When tetragonal AsCuPdSbSr (P4/nmm, no. 129) is calculated with r²SCAN, the mean Bader atomic volume of strontium is 18.9 Å3, the mean Bader atomic volume of palladium is 20.4 Å3, the mean Bader atomic volume of copper is 16.8 Å3, the mean Bader atomic volume of antimony is 30.0 Å3 and the mean Bader atomic volume of arsenic is 20.5 Å3.

When triclinic C7H11MnN5O7 (P-1, no. 2) is calculated with r2SCAN+rVV10, the mean Bader atomic volume of manganese is 10.3 Å3, the mean Bader atomic volume of carbon is 6.9 Å3, the mean Bader atomic volume of oxygen is 17.4 Å3, the mean Bader atomic volume of nitrogen is 15.5 Å3 and the mean Bader atomic volume of hydrogen is 2.9 Å3.

When La2Au3Ge (Fmmm) is calculated with r²SCAN, the mean Bader atomic volume of lanthanum is 21.8 Å3, the mean Bader atomic volume of gold is 26.1 Å3 and the mean Bader atomic volume of germanium is 22.9 Å3.

When UNiGe (Pnma) is calculated with r²SCAN, the mean Bader atomic volume of uranium is 20.6 Å3, the mean Bader atomic volume of nickel is 14.5 Å3 and the mean Bader atomic volume of germanium is 18.6 Å3.

We ran r2SCAN+rVV10 on Y8Ge3AsTe4 (R-3m) and found that its mean Bader atomic volume of yttrium is 16.5 Å3, its mean Bader atomic volume of germanium is 35.5 Å3, its mean Bader atomic volume of arsenic is 34.7 Å3 and its mean Bader atomic volume of tellurium is 40.6 Å3.

When orthorhombic Ag5Ba2In4 (Fmmm, no. 69) is calculated with r²SCAN, the mean Bader atomic volume of barium is 29.6 Å3, the mean Bader atomic volume of silver is 25.5 Å3 and the mean Bader atomic volume of indium is 25.9 Å3.

We ran r²SCAN on AcIrAsO (P4/nmm) and found that its mean Bader atomic volume of actinium is 22.3 Å3, its mean Bader atomic volume of iridium is 20.6 Å3, its mean Bader atomic volume of arsenic is 20.7 Å3 and its mean Bader atomic volume of oxygen is 14.0 Å3.

When rhombohedral BaGa4Ir2Pd (R-3m, no. 166) is calculated with r²SCAN, the mean Bader atomic volume of barium is 28.5 Å3, the mean Bader atomic volume of iridium is 23.7 Å3, the mean Bader atomic volume of palladium is 15.2 Å3 and the mean Bader atomic volume of gallium is 15.2 Å3.

We ran r²SCAN on BiAlGeO5 (C2/c) and found that its mean Bader atomic volume of bismuth is 17.2 Å3, its mean Bader atomic volume of aluminum is 3.3 Å3, its mean Bader atomic volume of germanium is 7.6 Å3 and its mean Bader atomic volume of oxygen is 13.2 Å3.

When Sr2Pt4AgIn3 (P-4m2) is calculated with r²SCAN, the mean Bader atomic volume of strontium is 18.8 Å3, the mean Bader atomic volume of platinum is 26.6 Å3, the mean Bader atomic volume of silver is 20.1 Å3 and the mean Bader atomic volume of indium is 19.9 Å3.

We ran r2SCAN+rVV10 on triclinic AuCl6InNa2 (P1, no. 1) and found that its mean Bader atomic volume of sodium is 9.3 Å3, its mean Bader atomic volume of gold is 28.9 Å3, its mean Bader atomic volume of indium is 13.9 Å3 and its mean Bader atomic volume of chlorine is 31.3 Å3.

When orthorhombic AgCo5Y12 (Immm, no. 71) is calculated with r²SCAN, the mean Bader atomic volume of yttrium is 20.7 Å3, the mean Bader atomic volume of cobalt is 28.0 Å3 and the mean Bader atomic volume of silver is 41.8 Å3.

When tetragonal CuIn3P2Te2 (P-4m2, no. 115) is calculated with r2SCAN+rVV10, the mean Bader atomic volume of copper is 16.8 Å3, the mean Bader atomic volume of indium is 22.6 Å3, the mean Bader atomic volume of phosphorus is 30.4 Å3 and the mean Bader atomic volume of tellurium is 37.6 Å3.

When Sr4Mn3O8Cl2 (I4/mmm) is calculated with r2SCAN+U, the mean Bader atomic volume of strontium is 15.9 Å3, the mean Bader atomic volume of manganese is 7.7 Å3, the mean Bader atomic volume of oxygen is 12.4 Å3 and the mean Bader atomic volume of chlorine is 27.8 Å3.

We ran r²SCAN on Y2Rh3Ga (R-3m) and found that its mean Bader atomic volume of yttrium is 14.9 Å3, its mean Bader atomic volume of rhodium is 20.8 Å3 and its mean Bader atomic volume of gallium is 14.2 Å3.

When orthorhombic CrO3 (Amm2, no. 38) is calculated with r2SCAN+rVV10, the mean Bader atomic volume of chromium is 7.1 Å3 and the mean Bader atomic volume of oxygen is 16.6 Å3.

We ran r²SCAN on Co3P2 (P-4m2) and found that its mean Bader atomic volume of cobalt is 10.0 Å3 and its mean Bader atomic volume of phosphorus is 13.2 Å3.

We ran r²SCAN on Sc2Co2Ga (Immm) and found that its mean Bader atomic volume of scandium is 11.3 Å3, its mean Bader atomic volume of cobalt is 18.5 Å3 and its mean Bader atomic volume of gallium is 18.9 Å3.

We ran r²SCAN on Zr2Co3Ge (P63/mmc) and found that its mean Bader atomic volume of zirconium is 13.6 Å3, its mean Bader atomic volume of cobalt is 13.9 Å3 and its mean Bader atomic volume of germanium is 15.8 Å3.

When cubic Fe2NbSc (Fm-3m, no. 225) is calculated with r²SCAN, the mean Bader atomic volume of scandium is 10.0 Å3, the mean Bader atomic volume of niobium is 16.4 Å3 and the mean Bader atomic volume of iron is 16.6 Å3.

We ran r²SCAN on La2Pt2Au (P4/mbm) and found that its mean Bader atomic volume of lanthanum is 20.6 Å3, its mean Bader atomic volume of platinum is 25.2 Å3 and its mean Bader atomic volume of gold is 28.1 Å3.

When BiIrO4 (P21/c) is calculated with r²SCAN, the mean Bader atomic volume of bismuth is 16.4 Å3, the mean Bader atomic volume of iridium is 11.7 Å3 and the mean Bader atomic volume of oxygen is 11.9 Å3.

When cubic CuRuZn2 (Fm-3m, no. 225) is calculated with r²SCAN, the mean Bader atomic volume of ruthenium is 16.9 Å3, the mean Bader atomic volume of copper is 12.0 Å3 and the mean Bader atomic volume of zinc is 11.3 Å3.

When hexagonal Er5NiPb3 (P63/mcm, no. 193) is calculated with r²SCAN, the mean Bader atomic volume of erbium is 18.4 Å3, the mean Bader atomic volume of nickel is 22.9 Å3 and the mean Bader atomic volume of lead is 39.4 Å3.